orthorhombic FeSeS (space group Pmn21, no. 31) by DFT-PBEsol -> volume 14.4 Å³/atom
monoclinic SnMnLi2O4 (space group P2/c, no. 13) by r²SCAN+U -> largest atomic moment 4.19 μB, magnetisation 0.00 T, lead of parallel spins over the best other order -5 meV per magnetic atom
CoMnF4 (space group I41md) by r²SCAN+U+rVV10 -> energy of formation -2.64 eV/atom
orthorhombic BeNa2Cl4 (space group Pmn21, no. 31) by DFT (r2SCAN) (remark: without LO-TO splitting) -> top optical phonon 568 cm-1
rhombohedral PbSb2Te4 (space group R-3m, no. 166) by r²SCAN+rVV10 -> static permittivity 156.8
triclinic Fe3Br6Cl2 (space group P1, no. 1) by DFT (r2SCAN) -> calculated band gap 0.31 eV
tetragonal Al3LiP2Se2 (space group P-4m2, no. 115) by r²SCAN+rVV10 -> volume 21.5 Å³/atom
tetragonal Li2Na2Si5O12 (space group I-4, no. 82) by a learned potential, on a structure that the potential relaxed and DFT didn't -> volume by a learned potential, on a structure that it relaxed and DFT didn't 11.99 Å³ per atom, formation energy by a learned potential, on a structure that it relaxed and DFT didn't -2.901 eV per atom, energy above rivals by a learned potential, on a structure that it relaxed and DFT didn't 62 meV per atom
rhombohedral TcTiMg2O6 (space group R3, no. 146) by r²SCAN+U -> net moment 0.00 μB/atom
monoclinic Zr3F11 (space group C2, no. 5) by DFT (r2SCAN) -> net moment 0.07 μB/atom
NaCl-type HfC by CHGNet 0.3.0 (machine-learned potential) -> volume 12.6 Å³/atom
Heusler AlZrCu2 (space group Fm-3m, no. 225) by PBEsol with the coupling to phonons -> Sommerfeld coefficient γ 4.22 mJ/(mol K²)